Calculated properties

According to r²SCAN, ZrVN₂Cl (space group F222) has a magnetic moment of 0.00 μB per formula unit.